Simulation summary

r2SCAN+rVV10 gives the (010) surface of Cd3SiAs6 (space group Pnn2) a surface ionization energy of 4.65 eV.